According to DFT-r2SCAN, Ba8IrPdPt2 (space group Cmmm) has a states at the Fermi level of 0.41 per eV per atom.
According to r2SCAN+rVV10, Ba2CuSb2 (space group C2/m) has a states at the Fermi level of 0.055 per eV per atom.
At the DFT-r2SCAN level, La3RuAg2 (space group Immm) shows a states at the Fermi level of 0.72 per eV per atom.
According to DFT-r2SCAN, Ca4Rh2Ag (space group I4/mmm) has a states at the Fermi level of 0.47 per eV per atom.
According to DFT-r2SCAN, Ti5C4O (space group R-3m) has a states at the Fermi level of 0.42 per eV per atom.
According to r2SCAN+rVV10, CuSn2Sb3 (space group Cc) has a states at the Fermi level of 0.053 per eV per atom.
At the r2SCAN+U level, Ba4Bi3FeO12 (space group Im-3m) shows a states at the Fermi level of 0.11 per eV per atom.
At the DFT-r2SCAN level, La4IrGe (space group P21/m) shows a states at the Fermi level of 0.86 per eV per atom.
According to DFT-r2SCAN, Mg5Ag4 (space group P6_3/mcm) has a states at the Fermi level of 0.23 per eV per atom.
At the DFT-r2SCAN level, Mg2Pt2Ga (space group C2/c) shows a states at the Fermi level of 0.23 per eV per atom.
According to DFT-r2SCAN, Pd9Bi2Te (space group P4/mmm) has a states at the Fermi level of 0.91 per eV per atom.
According to DFT-r2SCAN, YCuGa (space group Pnma) has a states at the Fermi level of 0.51 per eV per atom.
According to DFT-r2SCAN, Ba2Cu2AsP (space group P-6m2) has a states at the Fermi level of 0.10 per eV per atom.
At the DFT-r2SCAN level, Hf2ZnSi2 (space group C2/m) shows a states at the Fermi level of 0.24 per eV per atom.
At the DFT-r2SCAN level, TiWMn (space group Cmcm) shows a states at the Fermi level of 0.39 per eV per atom.
According to DFT-r2SCAN, V3Ru4Si (space group R-3m) has a states at the Fermi level of 0.67 per eV per atom.